Simulation summary

1. Ca3MgO4 in Cmmm: r²SCAN conduction-band effective mass 0.67 mₑ
2. cubic antiperovskite Sr₃GeO: SevenNet-0 (machine-learned potential) E_f -1.4 eV/atom
3. C₁₀H₁₂Br₈MnN₆ in P-1: r2SCAN+rVV10 ⟨q_Bader⟩(Mn) 1.27 e, ⟨q_Bader⟩(C) 0.45 e, ⟨q_Bader⟩(N) -1.31 e, ⟨q_Bader⟩(H) 0.42 e, ⟨q_Bader⟩(Br) -0.37 e
4. Pr₂O₂(CN₂) in P-3m1: r²SCAN N-site Vzz 1.36 ×10²¹ V/m², ηQ(N) 0.00, N quadrupolar coupling constant CQ (absolute value) 0.671 MHz, highest ν_NQR(N) 0.503 MHz
5. Rb₂Pt(CN)₄ (rubidium tetracyanoplatinate(II)) in Imma: r2SCAN shifted to the HSE06 gap zero-frequency electronic refractive index 1.70, clamped-ion dielectric permittivity ε(∞) 2.89, index of refraction n for 589 nm light 1.74, Δn(λ → ∞) 0.173, birefringence (λ = 589 nm) 0.149, Abbe number 19
6. PdN2F2 in C2/m: r2SCAN+rVV10 N-site Vzz -11.4 ×10²¹ V/m², ηQ(N) 0.01, N quadrupolar coupling constant CQ (absolute value) 5.62 MHz, highest ν_NQR(N) 4.22 MHz, F-site Vzz -14.4 ×10²¹ V/m², ηQ(F) 0.50
7. BiCu3Se4 in I-42m: r²SCAN (remark: without scattering by electrons; metallic, and in good metals electrons carry most of the heat; the lattice part leaves out scattering by electrons, so may be too high) κe (Wiedemann–Franz, 300 K) 11.00 W/m-K, κph,a (300 K, r2SCAN BTE) 2.67 W/m-K, b-axis lattice thermal conductivity at 300 K from the Boltzmann transport equation with r2SCAN 2.67 W/m-K, c-axis lattice thermal conductivity at 300 K from the Boltzmann transport equation with r2SCAN 1.91 W/m-K, isotropic average of the lattice thermal conductivity tensor at 300 K without isotopic disorder (phonon Boltzmann equation, r2SCAN meta-GGA) 2.43 W/m-K, phonon thermal conductivity κph in the direction where it is highest, from the Boltzmann equation with r2SCAN at 300 K 2.67 W/m-K
8. RbPaS₃ in Pm-3m, point defect V_S: r2SCAN+rVV10 with HSE06 band edges (remark: further charges may be stable) ZPL energy for hole capture by the +1 charge state 1.12 eV, lattice reorganization energy λ (h⁺ capture, initial q = +1) 0.27 eV, mean phonon energy Eph for capture of a hole by the +1 charge state 46 meV, lower-bound estimate of the Huang–Rhys parameter S for hole trapping in charge state +1 5.9, classical energy barrier for hole capture by multiphonon emission at charge +1 0.67 eV, free-to-bound emission peak (radiative hole capture, initial q = +1) 0.85 eV